DFT results

Task: estimate the GGA-PBE result for Li$_{2}$Sr$_{2}$Te$_{3}$ (space group #166).
Answer: cell volume (hexagonal axes) 663.6 Å³ and number of formula units Z 3

Task: estimate the r²SCAN result for Y3Co4B4C3 (space group I4/mmm).
Answer: cell volume 322.0 Å³ and number of atoms in the cell 28

Task: estimate the PET-OMat-S (machine-learned potential) result for LuN$_{2}$ (space group #225).
Answer: cell volume (Z = 4) 153.7 Å³ and volume per atom 12.81 Å³

Task: estimate the MACE-MPA-0 (machine-learned potential) result for RuCo$_{2}$Si$_{6}$ (space group #164).
Answer: cell volume 123.2 Å³, number of formula units Z 1 and volume per atom 13.69 Å³

Task: estimate the HSE result for Pd$_{5}$Cd (space group #12).
Answer: cell volume (Z = 2) 187.3 Å³

Q: What does GGA-PBEsol give for AlB$_{3}$N$_{4}$ (space group #215)?
A: The cell volume (8 atoms) is 55.73 Å³ and the volume per atom is 6.967 Å³.

Task: estimate the EAM (force field) result for Co3Ni (space group P-6m2).
Answer: cell volume 44.34 Å³, number of formula units Z 1 and volume per atom 11.09 Å³

Task: estimate the GGA-PBEsol result for Sc$_{3}$CdIr$_{4}$Rh$_{4}$Al$_{4}$ (space group #215).
Answer: cell volume (16 atoms) 234.2 Å³ and volume per atom 14.64 Å³

Task: estimate the HISS result for CoNi3 (space group R-3m).
Answer: cell volume (hexagonal axes, 12 atoms) 149.0 Å³ and volume per atom 12.42 Å³

Task: estimate the DFT-LDA result for Ti6AuPd (space group Pm-3).
Answer: cell volume (8 atoms) 123.0 Å³

Task: estimate the r2SCAN+U result for Sr$_{3}$PbNiO$_{6}$ (space group #167).
Answer: cell volume (hexagonal axes, Z = 6) 928.6 Å³

Q: What does SevenNet-l3i5 (machine-learned potential) give for Ti$_{3}$NbN$_{2}$ (space group #74)?
A: The cell volume is 305.3 Å³ and the number of atoms in the cell is 24.

Task: estimate the r²SCAN result for MgCsBr3 (space group P6_3/mmc).
Answer: cell volume 331.6 Å³ and number of atoms in the cell 10

Q: What does r²SCAN give for RbRu$_{2}$(P$_{2}$O$_{7}$)$_{2}$ (space group #2)?
A: The cell volume is 265.7 Å³ and the number of formula units Z is 1.

Task: estimate the r2SCAN+rVV10 result for Se$_{2}$S (space group #5).
Answer: cell volume (6 atoms) 156.4 Å³ and volume per atom 26.06 Å³

Q: What does r2SCAN+D4 give for C$_{3}$H$_{3}$N$_{3}$Cl$_{4}$ (space group #1)?
A: The cell volume (Z = 1) is 195.9 Å³.

Task: estimate the Stillinger-Weber (force field) result for Cd2Zn5Te7 (space group R3m).
Answer: cell volume (hexagonal axes, 42 atoms) 1255 Å³

Q: What does GGA-PBEsol give for Na4Cr4PAs3 (space group Pmm2)?
A: The cell volume (12 atoms) is 221.1 Å³.

Q: What does HISS+SOC give for ordered Al$_{0.5}$In$_{0.25}$Ga$_{0.25}$As$_{0.25}$Sb$_{0.75}$ (space group #38)?
A: The cell volume is 455.8 Å³ and the number of atoms in the cell is 16.

Q: What does r2SCAN+D3(BJ) give for C$_{18}$H$_{14}$O$_{2}$Se$_{2}$ (space group #2)?
A: The cell volume (36 atoms) is 382.0 Å³.

Task: estimate the r2SCAN+rVV10 result for Pt$_{2}$BiTe (space group #164).
Answer: cell volume (Z = 2) 187.8 Å³

Task: estimate the r2SCAN+rVV10 result for Nb$_{5}$Se$_{8}$ (space group #194).
Answer: cell volume 548.6 Å³, number of formula units Z 2 and volume per atom 21.10 Å³

Q: What does r2SCAN+U give for ilmenite-type NiMnO$_{3}$ (space group #148)?
A: The cell volume (hexagonal axes) is 284.1 Å³ and the number of atoms in the cell is 30.

Task: estimate the r²SCAN result for CsPbSb (space group #156).
Answer: cell volume 130.3 Å³ and number of formula units Z 1

Task: estimate the r²SCAN result for Zr$_{2}$Au$_{3}$Ga (space group #69).
Answer: cell volume 875.5 Å³, number of formula units Z 8 and volume per atom 18.24 Å³

Task: estimate the r²SCAN result for alpha-magnesium sulphate.
Answer: cell volume 264.7 Å³ and number of atoms in the cell 24

Task: estimate the GGA-PBE result for HgZn$_{3}$Se$_{4}$ (space group #156).
Answer: cell volume 202.4 Å³ and number of formula units Z 1

Q: What does PET-OMAD-S (machine-learned potential) give for Zr3Al (space group Pm-3n)?
A: The cell volume is 164.4 Å³ and the number of atoms in the cell is 8.

Q: What does r²SCAN give for LiTlPb2 (space group P4/mmm)?
A: The cell volume is 109.0 Å³ and the number of atoms in the cell is 4.

Q: What does HSE give for PtZn$_{7}$Ag (space group #42)?
A: The cell volume (Z = 4) is 536.7 Å³ and the volume per atom is 14.91 Å³.

Task: estimate the PET-OMat-S (machine-learned potential) result for HfSc$_{2}$Cu (space group #123).
Answer: cell volume (Z = 1) 80.64 Å³

Task: estimate the rev-vdW-DF2 result for Li7Pb2 (space group Cmmm).
Answer: cell volume 696.9 Å³, number of atoms in the cell 36 and volume per atom 19.36 Å³